PdNiSc$_2$ [P4/mmm, #123] | r²SCAN | unit cell volume 66.84 Å³ | number of formula units Z 1
wurtzite aluminum antimonide | GGA-PBEsol | unit cell volume 118.4 Å³ | number of atoms in the cell 4
Hg$_3$Zn$_4$Se$_3$Te$_4$ [R3m, #160] | GGA-PBEsol | unit cell volume (hexagonal axes) 1188 Å³ | number of atoms in the cell 42
Li$_3$NaC$_2$O$_6$ [C2/m, #12] | GGA-PBEsol | unit cell volume 248.4 Å³ | number of atoms in the cell 24
AlTiZr$_2$ [Fm$\bar{3}$m, #225] | PET-OMat-S (machine-learned potential) | unit cell volume (16 atoms) 318.6 Å³
Hf$_4$Sc$_6$C$_8$Te [P2/m, #10] | r²SCAN | unit cell volume (19 atoms) 290.3 Å³
Mn$_3$NiMg$_2$O$_8$ [C2/m, #12] | r²SCAN | unit cell volume (28 atoms) 292.0 Å³ | volume per atom 10.43 Å³
Pa2PuS3 [C2/m] | r²SCAN | unit cell volume 257.2 Å³ | number of atoms in the cell 12